rev-vdW-DF2 run on Sn₂PSe₂ [C2/m] finished: unit cell volume = 245.4 Å³, number of atoms in the cell = 10
r²SCAN run on Cu₆BaGe₂S₈ [Pbcm] finished: unit cell volume (68 atoms) = 1280 Å³
r²SCAN run on CdSbP [C2] finished: unit-cell volume = 323.1 Å³, number of atoms in the cell = 12, volume per atom = 26.92 Å³
SevenNet-l3i5 (machine-learned potential) run on GaIn₂Te₂Se [P3m1] finished: conventional cell volume (6 atoms) = 167.9 Å³
SCAN+rVV10 run on In2ZrCl6 [P-3m1] finished: unit cell volume = 244.5 Å³, number of formula units Z = 1
SevenNet-0+D3(BJ) (machine-learned potential) run on Zn₂Mg₂SiGeO₈ [Cm] finished: volume of the unit cell = 319.4 Å³, number of formula units Z = 2
r²SCAN run on OsLa₂SiAs [P4/nmm] finished: unit-cell volume (20 atoms) = 504.2 Å³, volume per atom = 25.21 Å³
r2SCAN+SOC run on PdF₄ [Fdd2] finished: unit-cell volume (Z = 8) = 500.5 Å³
PET-MAD-S 1.6 (machine-learned potential) run on SiGe [P3m1] finished: volume of the conventional unit cell = 128.4 Å³, number of formula units Z = 3
r²SCAN run on Pd₅CoTiSc [P4/mmm] finished: conventional cell volume (Z = 2) = 237.4 Å³, volume per atom = 14.84 Å³
r²SCAN run on ZnLiGe [F4̄3m] finished: volume of the conventional unit cell = 193.8 Å³, number of atoms in the cell = 12
GGA-PBEsol run on W₂Mo [I4/mmm] finished: unit cell volume (Z = 2) = 93.37 Å³
EAM (force field) run on Al₂PdTi₃ [Cmmm] (remark: doubtful: it relaxed to a cell whose proportions differ from the given one's by over 8%) finished: conventional cell volume (12 atoms) = 205.0 Å³, volume per atom = 17.09 Å³
HSE run on CuBa₂Si₂O₇ [P4̄2₁m] finished: conventional cell volume (Z = 2) = 367.1 Å³
optB86b-vdW run on ordered Ga₀.₂Al₀.₈As [I4̄m2] finished: volume of the unit cell = 465.1 Å³, number of atoms in the cell = 20
N12 run on SrRuTeO6 [P-31c] finished: unit cell volume = 252.3 Å³, number of formula units Z = 2